r2SCAN run on H6NaRhSc (F-43m) finished: magnetic moment = 0.00 μB/formula unit
r2SCAN run on CaMn3O4 (I-42m) finished: net moment = 0.00 μB/formula unit
r2SCAN run on alpha′-CoFe finished: net magnetic moment = 4.84 μB per formula unit
r2SCAN+SOC run on AgCo4Nb (F-43m) (remark: doubtful) finished: magnetic moment = 5.39 μB per formula unit
r2SCAN run on BeGeHTb (P4/nmm) (remark: 4f moments left out) finished: net magnetic moment = 0.00 μB per formula unit
r2SCAN run on CdMg (Cmmm) finished: magnetic moment = 0.00 μB/formula unit
r2SCAN run on AlLiO10Si4 (P2) finished: net moment per formula unit = 0.00 μB
r2SCAN run on GdHg7 (Fm-3m) finished: magnetic moment per formula unit = 8.61 μB
r2SCAN run on L12 FeNi3 (Pm-3m) finished: total spin moment = 5.26 μB/formula unit
r2SCAN+rVV10 run on BaZnAsF (P4/nmm) finished: magnetic moment = 0.00 μB/formula unit
r2SCAN+rVV10 run on BeHF (P32) finished: net magnetic moment = 0.00 μB per formula unit
r2SCAN+rVV10 run on P2Si (R3) finished: net magnetic moment = 0.00 μB/formula unit